First-principles data

Within r²SCAN, Ir₃La₃Sb₄ (#220) is found to have an interband ε2 at 0.5 eV of 65, an interband ε2 at 0.75 eV of 46, an interband ε2 at 1 eV of 19, an interband ε2 at 1.25 eV of 19, an interband ε2 at 1.5 eV of 17 and an interband ε2 at 2 eV of 8.6.
Ca4SbS2 (Cmcm) was studied in r2SCAN+rVV10, where its mean Bader charge on calcium atoms equals 1.40 e, its mean Bader charge on antimony atoms equals -2.08 e and its mean Bader charge on sulfur atoms equals -1.58 e.
Within r2SCAN+rVV10, C8H8FNO (Cc) is found to have an energy above hull (E_hull) of 216 meV atom⁻¹, a cohesive energy of 4.97 eV per atom and a mass per unit volume of 1.42 g/cm3.
Within r²SCAN, Sr2PdPtSn4 (Amm2) is found to have a volume of 25.3 Å³ per atom.
Within r²SCAN, Y2MgNi2 (Immm) is found to have an interband ε2 at 0.5 eV of 53, an interband ε2 at 0.75 eV of 44, an interband ε2 at 1 eV of 29, an interband ε2 at 1.25 eV of 24, an interband ε2 at 1.5 eV of 23 and an interband ε2 at 2 eV of 17.
Within GGA-PBEsol, BaZrO₃ (barium zirconate) (#194) is found to have a lowest q = 0 optical phonon frequency ν_opt (minus sign if imaginary) of -101.9 cm⁻¹, a mean clamped-ion dielectric constant of 4.722, a static refractive index n(0) averaged over directions of 2.173 and a ne − no of 0.004. When BaZrO3 (Pm-3m) is measured, the electronic permittivity is 4.
Within r²SCAN, the (210) LaPt₃ surface (#221) is found to have a work function Φ of 3.64 eV.
Within r²SCAN, SrB2O4 (P21/c) is found to have a ΔHf of -2.92 eV per atom.
Within r²SCAN, BiInO4 (Cmmm) is found to have a bulk elastic modulus of 157 GPa.
Within r²SCAN, Fe₂NP₂Sr₂ (#12) is found to have a pressure derivative of the band gap of -37.9 meV/GPa, a theoretical bandgap volume deformation potential αV of 2.59 eV, a theoretical volume deformation potential of the minimum direct band gap of 2.52 eV, a normalized volume derivative of the magnetic moment, (V/M)(dM/dV) of 0.61 and a bulk modulus of elasticity of 68.4 GPa.
Within r²SCAN, NaNd3GeS7 (P63) is found to have a hole effective mass mh* in the (001) plane of 1.8 m₀ and a mh* (∥ c) of 1.5 m₀.
La₂NiO₆Sn (#123) (under an applied pressure of 6 GPa) was studied in AM05, where its average DOS within approximately ±0.2 eV of the Fermi level equals 0.167 states/eV per atom, its spin polarisation of the electronic states near the Fermi level equals 9.91 % and its largest local magnetic moment (spin contribution) equals 0.376 μ_B.
K₂TcF₆ (potassium hexafluorotechnetate(IV)) (#136) was studied in r²SCAN, where its theoretical band gap equals 2.88 eV.
post-perovskite MgGeO3 (Cmcm) (+2% biaxial strain in the (100) plane, other dimensions held) was studied in r²SCAN, where its mean nearest-neighbour distance equals 1.945 Å, its shortest Ge–X distance (X in the first shell) equals 1.916 Å and its distance from germanium to the furthest atom in its first coordination sphere equals 1.940 Å.
Within r2SCAN+rVV10, the tin(100)/1L-phosphorene contact is found to have an ideal work of separation (unrelaxed) of 0.473 J m-2, an interlayer distance of 3.25 Å, a WF of the contact of 4.19 eV and an E_vac(with sheet) − E_vac(without sheet) of 0.335 eV.
Al (aluminum) (#213) was studied in r²SCAN, where its perceptual lightness L* equals 97, its redness (a*) equals 0.00, its CIE b* equals 0.00 and its CIELAB chroma equals 0.00.